Tl3BeCl5 [I4/mcm]
functional: r²SCAN+rVV10
energy spacing of the two uppermost valence bands: 0.00 eV

Li2BiSbSe4 [P2/m]
functional: r2SCAN
energy spacing of the two uppermost valence bands: 0.51 eV